Calculated properties

Pt3PdCoNiSi6 (space group Pm, monoclinic); DFT (PBEsol); cell volume V 158.8 Å³; number of atoms in the cell 12
TiNiP (space group Pnma); DFT (PBE); cell volume V 150.4 Å³; number of atoms in the cell 12; volume per atom 12.53 Å³
BaMg2S3 (space group Immm, orthorhombic); DFT (PBEsol); cell volume V (12 atoms) 271.1 Å³; volume per atom 22.59 Å³
ScCu2 (space group P6/mmm, hexagonal); MACE-MPA-0 (machine-learned potential); cell volume V 47.86 Å³; number of atoms in the cell 3; volume per atom 15.95 Å³
orthorhombic perovskite YCoO3; r2SCAN+U; cell volume V (Z = 4) 205.0 Å³
CaMn2Si2N (space group I4/mmm, tetragonal); r2SCAN meta-GGA (remark: not the ground state); cell volume V 177.7 Å³; number of formula units Z 2
Ba2Pt3 (space group R-3m, rhombohedral); DFT (PBEsol); cell volume V (hexagonal axes) 409.3 Å³; number of formula units Z 3
MnRuNiAl (space group F-43m, cubic); mBEEF; cell volume V (Z = 4) 200.3 Å³
IrNiSn4 (space group R-3m, rhombohedral); BEEF-vdW; cell volume V (hexagonal axes) 395.0 Å³; number of formula units Z 3; volume per atom 21.94 Å³
BaSnF6 (space group R-3); r2SCAN+rVV10; cell volume V (hexagonal axes) 340.8 Å³; number of atoms in the cell 24
K4LiPu3O12 (space group Im-3m, cubic); r2SCAN meta-GGA; cell volume V 605.6 Å³; number of formula units Z 2
Fe3CoPdNi (space group P3m1); DFT (PBEsol); cell volume V (6 atoms) 70.07 Å³; volume per atom 11.68 Å³
Ba3CaTa2O9 (space group P63/mmc, hexagonal); MACE-MPA-0 (machine-learned potential); cell volume V (30 atoms) 481.7 Å³; volume per atom 16.06 Å³
HfV2SiC4 (space group P3m1, trigonal); WC; cell volume V (8 atoms) 96.84 Å³
Hf5AuBi2 (space group I4/mcm, tetragonal); r2SCAN+rVV10; cell volume V (32 atoms) 689.6 Å³
Ta4Hf3NbC4 (space group P1); SevenNet-l3i5 (machine-learned potential); cell volume V (Z = 1) 179.0 Å³; volume per atom 14.92 Å³
PbBi (space group P4/mmm, tetragonal); SevenNet-l3i5 (machine-learned potential); cell volume V (2 atoms) 64.00 Å³; volume per atom 32.00 Å³
VWCN (space group R3m, rhombohedral); DFT (PBEsol); cell volume V (hexagonal axes) 115.2 Å³; number of atoms in the cell 12
GeSiO4 (space group Cmmm, orthorhombic); r2SCAN+D3(BJ); cell volume V 101.6 Å³; number of formula units Z 2
TaNb2Mo13 (space group P4/mmm, tetragonal); r2SCAN meta-GGA; cell volume V 255.9 Å³; number of formula units Z 1
PbWO4 (space group I41/amd); r2SCAN meta-GGA; cell volume V 416.0 Å³; number of atoms in the cell 24; volume per atom 17.34 Å³
C8H12Br2O (space group P-1); r2SCAN+rVV10; cell volume V 433.3 Å³; number of formula units Z 2
rock-salt LiCl (space group Fm-3m, cubic); DFT-LDA; cell volume V (Z = 4) 123.2 Å³
Mg4Zr5 (space group I4/mmm, tetragonal); r2SCAN meta-GGA; cell volume V (Z = 2) 406.4 Å³